Calculated properties

When interstitial F in cubic rubidium palladium fluoride Rb2PdF6 (Fm-3m, cubic) (in the growth that favours it most) is calculated with r2SCAN with HSE06 band edges, the energy of defect formation with the Fermi level at the gap centre is 1.89 eV.

We ran r2SCAN+rVV10 with HSE06 band edges on Pb on the Bi site in rhombohedral thallium bismuth sulfide TlBiS2 (R-3m, rhombohedral) (in the growth that favours it most) and found that its energy of defect formation with the Fermi level at the gap centre is -0.13 eV.